{"compound": "tetragonal Sc2Pt9Ag", "space_group": "P4/mmm", "method": "r²SCAN", "colour CIELAB (L*)": 84, "colour CIELAB (a*)": -7, "colour CIELAB (b*)": -2, "colour CIELAB (C*)": 7}